triclinic In$_3$ZrF$_7$ (space group No. 1) by r2SCAN+rVV10 -> CB effective mass m$_n$* within the layers 0.66 m0, electron DOS mass m$_{de}$ 1.1 m0, effective conduction band density of states (300 K) 2.8e+19 cm^-3, splitting between the lowest and second-lowest conduction bands 0.61 eV, hole effective mass m$_p$* 1.2 m0, in-plane hole effective mass 1.1 m0